EuLi$_{2}$SiO$_{4}$ (P3$_{1}$21) | r2SCAN | E_above_hull: 0.0 meV/atom | atomisation energy per atom: 5.53 eV atom⁻¹ | density ρ: 4.77 g/cm³